SrCa2Bi2 (space group P-3m1) / r2SCAN shifted to the HSE06 gap + SOC / zero-frequency electronic refractive index: 3.01 / ε_∞: 9.06 / 589 nm refractive index: 3.73 / birefringence in the long-wavelength limit: 0.103 / birefringence Δn at 589 nm: 0.321 / photon energy at which the direct absorption coefficient reaches 1 μm⁻¹: 1.41 eV
monoclinic Cs₂Ca₂NpO₆ (space group C2/m, no. 12) / r2SCAN shifted to the HSE06 gap / n(589 nm, E ⊥ ab): 1.79 / refractive index n_a at 589 nm: 1.85 / index of refraction for b-polarized light (589 nm): 1.86